compound & symmetry & method & result \\
\hline
K3Pb2PaTe6 & C2/m & r²SCAN+rVV10 & mean Bader effective charge Q$_B$ of K 0.79 e; mean Bader effective charge Q$_B$ of Pb 0.80 e; mean Bader effective charge Q$_B$ of Pa 1.94 e; mean Bader effective charge Q$_B$ of Te -0.99 e \\
C10H22Cl2CuN2 & C2 & r²SCAN+rVV10 & mean Bader effective charge Q$_B$ of N -1.06 e; mean Bader effective charge Q$_B$ of H 0.04 e; mean Bader effective charge Q$_B$ of Cu 0.95 e; mean Bader effective charge Q$_B$ of C 0.17 e; mean Bader effective charge Q$_B$ of Cl -0.66 e \\
La$_3$Ru$_2$Ga$_9$ & Immm, No. 71 & DFT-r2SCAN & mean Bader effective charge Q$_B$ of La 1.36 e; mean Bader effective charge Q$_B$ of Ru -0.77 e; mean Bader effective charge Q$_B$ of Ga -0.28 e \\
Li$_5$OsO$_6$ & C2/m, No. 12 & DFT-r2SCAN & mean Bader effective charge Q$_B$ of Li 0.90 e; mean Bader effective charge Q$_B$ of Os 2.74 e; mean Bader effective charge Q$_B$ of O -1.21 e \\
NaAg2IrBr8 & P-1 & r²SCAN+rVV10 & mean Bader effective charge Q$_B$ of Na 0.87 e; mean Bader effective charge Q$_B$ of Ag 0.62 e; mean Bader effective charge Q$_B$ of Ir 0.73 e; mean Bader effective charge Q$_B$ of Br -0.35 e \\
Ag$_3$Zn$_2$F$_8$ & C2/m, No. 12 & DFT-r2SCAN & mean Bader effective charge Q$_B$ of Ag 0.91 e; mean Bader effective charge Q$_B$ of Zn 1.52 e; mean Bader effective charge Q$_B$ of F -0.72 e \\
SrMn$_2$V$_2$O$_8$ & I4$_1$cd, No. 110 & r²SCAN+U & mean Bader effective charge Q$_B$ of Sr 1.70 e; mean Bader effective charge Q$_B$ of Mn 1.61 e; mean Bader effective charge Q$_B$ of V 2.26 e; mean Bader effective charge Q$_B$ of O -1.18 e \\
Cu$_4$AuGe & Imma, No. 74 & DFT-r2SCAN & mean Bader effective charge Q$_B$ of Cu 0.13 e; mean Bader effective charge Q$_B$ of Au -0.49 e; mean Bader effective charge Q$_B$ of Ge -0.02 e \\
Sc$_7$InS$_5$ & Cmcm, No. 63 & DFT-r2SCAN & mean Bader effective charge Q$_B$ of Sc 1.47 e; mean Bader effective charge Q$_B$ of In -2.01 e; mean Bader effective charge Q$_B$ of S -1.66 e \\
manganese metasilicate & I4$_1$/a, No. 88 & r²SCAN+U & mean Bader effective charge Q$_B$ of Mn 1.58 e; mean Bader effective charge Q$_B$ of Si 3.32 e; mean Bader effective charge Q$_B$ of O -1.63 e \\
cobalt dioxide & Pnma, No. 62 & r²SCAN+U & mean Bader effective charge Q$_B$ of Co 1.68 e; mean Bader effective charge Q$_B$ of O -0.84 e \\
CuScSe$_2$ & P2$_1$/c, No. 14 & DFT-r2SCAN & mean Bader effective charge Q$_B$ of Cu 0.42 e; mean Bader effective charge Q$_B$ of Sc 1.77 e; mean Bader effective charge Q$_B$ of Se -1.09 e \\